DFT results

Within r²SCAN, MgAg8Sn2 (Immm) is found to have an ε2^inter(0.5 eV) of 102, an ε2^inter(0.75 eV) of 66, an ε2^inter(1 eV) of 46, an ε2^inter(1.25 eV) of 30, an ε2^inter(1.5 eV) of 17 and an ε2^inter(2 eV) of 9.3. Within r²SCAN, Ba2Ga2Ge (C2/m) is found to have an ε2^inter(3 eV) of 10 and an ε2^inter(5 eV) of 6.0. Y3Pd2Ga4 (C2/m) was studied in r²SCAN, where its ε2^inter(0.5 eV) equals 52, its ε2^inter(0.75 eV) equals 44, its ε2^inter(1 eV) equals 37, its ε2^inter(1.25 eV) equals 30, its ε2^inter(1.5 eV) equals 24 and its ε2^inter(2 eV) equals 14. SrAgGa2Sn (Imm2) was studied in r²SCAN, where its ε2^inter(3 eV) equals 16 and its ε2^inter(5 eV) equals 5.1. Within r²SCAN, Zr4ZnC3 (P6_3/mmc) is found to have an ε2^inter(0.5 eV) of 57, an ε2^inter(0.75 eV) of 37, an ε2^inter(1 eV) of 37, an ε2^inter(1.25 eV) of 29, an ε2^inter(1.5 eV) of 12 and an ε2^inter(2 eV) of 9.6. Within r²SCAN, Ca2InSn3 (Cmmm) is found to have an ε2^inter(0.5 eV) of 84, an ε2^inter(0.75 eV) of 89, an ε2^inter(1 eV) of 51, an ε2^inter(1.25 eV) of 29, an ε2^inter(1.5 eV) of 24 and an ε2^inter(2 eV) of 17. Within r²SCAN, Ba2PdCu (P2_1/m) is found to have an ε2^inter(0.5 eV) of 13, an ε2^inter(0.75 eV) of 12, an ε2^inter(1 eV) of 16, an ε2^inter(1.25 eV) of 17, an ε2^inter(1.5 eV) of 15 and an ε2^inter(2 eV) of 11. Mg4RhCu3 (P4/mmm) was studied in r²SCAN, where its ε2^inter(0.5 eV) equals 106, its ε2^inter(0.75 eV) equals 42, its ε2^inter(1 eV) equals 27, its ε2^inter(1.25 eV) equals 13, its ε2^inter(1.5 eV) equals 9.6 and its ε2^inter(2 eV) equals 12. ErAu (Pm-3m) was studied in r²SCAN, where its ε2^inter(0.5 eV) equals 41, its ε2^inter(0.75 eV) equals 42, its ε2^inter(1 eV) equals 41, its ε2^inter(1.25 eV) equals 17, its ε2^inter(1.5 eV) equals 7.7 and its ε2^inter(2 eV) equals 4.9. Zr4CuAl (I422) was studied in r²SCAN, where its ε2^inter(0.5 eV) equals 102, its ε2^inter(0.75 eV) equals 58, its ε2^inter(1 eV) equals 58, its ε2^inter(1.25 eV) equals 47, its ε2^inter(1.5 eV) equals 33 and its ε2^inter(2 eV) equals 22. SrPd3B (Pm-3m) was studied in r²SCAN, where its ε2^inter(0.5 eV) equals 41, its ε2^inter(0.75 eV) equals 26, its ε2^inter(1 eV) equals 18, its ε2^inter(1.25 eV) equals 14, its ε2^inter(1.5 eV) equals 12 and its ε2^inter(2 eV) equals 22. TiRhGa5 (P4/mmm) was studied in r²SCAN, where its ε2^inter(0.5 eV) equals 28, its ε2^inter(0.75 eV) equals 29, its ε2^inter(1 eV) equals 21, its ε2^inter(1.25 eV) equals 20, its ε2^inter(1.5 eV) equals 18 and its ε2^inter(2 eV) equals 20. MgTaPt6 (P4/mmm) was studied in r²SCAN, where its ε2^inter(3 eV) equals 24 and its ε2^inter(5 eV) equals 8.0. Co4Pt (I4/m) was studied in r²SCAN, where its ε2^inter(3 eV) equals 16 and its ε2^inter(5 eV) equals 5.9. YZr5 (P-62m) was studied in r²SCAN, where its ε2^inter(3 eV) equals 15 and its ε2^inter(5 eV) equals 6.8. Cu2Au4AlSn (R-3m) was studied in r²SCAN, where its ε2^inter(0.5 eV) equals 64, its ε2^inter(0.75 eV) equals 40, its ε2^inter(1 eV) equals 29, its ε2^inter(1.25 eV) equals 26, its ε2^inter(1.5 eV) equals 24 and its ε2^inter(2 eV) equals 17.